crystal & space group & case & functional & result \\
\hline
SrMgCu2Ga2 & P-3m1 & (11-20) surface, 6.4 Å film & PBEsol & work function 3.87 eV \\
palladium gallium fluoride PdGa2F6 & Fm-3m & - & LDA & lowest zone-centre optic mode frequency (negative when imaginary) -55.18 1/cm \\
Y2MgPdO6 & P21/c & electrons & r2SCAN with spin–orbit coupling & maximum PF/τ at 300 K 13 ×10¹⁰ W/(m K² s); maximum PF/τ at 600 K 21 ×10¹⁰ W/(m K² s); maximum PF/τ at 900 K 22 ×10¹⁰ W/(m K² s) \\
Mo3Si on ZnO(000-1) & - & - & r2SCAN & energy per unit interface area -0.47 J m⁻² \\